Calculated properties

Q: What does r²SCAN+U give for the (001) face of BaCaCrF$_{7}$ (space group P2/c, #13) (3 F termination above Ba)?
A: The Cr magnetic moment (topmost sites, within atomic spheres) is 2.36 μ_B.

Task: estimate the HSE06 result for Mg$_{2}$Ag$_{2}$AsP (space group P4/nmm, #129) (2 + 2 superlattice).
Answer: volume per atom 18.4 A^3/atom

Q: What does r²SCAN+rVV10 with HSE06 band edges give for a N-for-Te substitution (NTe) in Cu$_{2}$HgSiTe$_{3}$Se (space group Cm, #8) (site 4b at 0.13 0.23 0.76)?
A: The acceptor level (0/-) above E$_{v}$ is 0.02 eV and the acceptor level (0/-) below E$_{c}$ is 0.68 eV.

Q: What does PBEsol give for the (100) surface of RbLiWO4 (space group I-4) (11.5 Å film)?
A: The surface IP is 6.74 eV.

Task: estimate the r2SCAN result for Mn$_{6}$NO (space group R$\bar{3}$, #148) (remark: not the ground state; doubtful).
Answer: volume per atom 9.5 A^3/atom

Q: What does r²SCAN+rVV10 give for TiS3 (space group P21/m) (at 600 K)?
A: The median phonon group velocity (heat-carrying modes, minimum-κ direction) is 2.3 km s⁻¹ and the median τ$_{ph}$ (heat carriers, lowest-κ direction) is 23 ps.

Task: estimate the r2SCAN result for CaNb$_{4}$O$_{11}$ (space group P6$_{3}$22, #182).
Answer: calculated E$_{gap}$ 3.24 eV

Q: What does r²SCAN+rVV10 give for In$_{6}$WO$_{12}$(0001) covered by bismuth(0001)?
A: The shortest nearest-neighbour distance across the interface is 2.40 Å and the interface dipole Δ is -0.35 eV.